First-principles data

At the HSE06 with spin–orbit coupling level, the junction between Ge and Si0.25Ge0.65625Sn0.09375 on a (001) Ge substrate shows a conduction band lineup (second layer measured from the first layer) of 0.048 eV, a valence band lineup (first layer measured from the second layer) of 0.027 eV, a calculated band gap of the first layer of 0.716 eV and a calculated band gap of the second layer of 0.791 eV.
At the HSE06 with spin–orbit coupling level, the junction between SiGe (Ge fraction 0.1875) and Ge on a (001) Si0.8125Ge0.1875 substrate shows a conduction band lineup (second layer measured from the first layer) of 0.365 eV, a valence band lineup (first layer measured from the second layer) of -0.852 eV, a calculated band gap of the first layer of 1.04 eV and a calculated band gap of the second layer of 0.553 eV.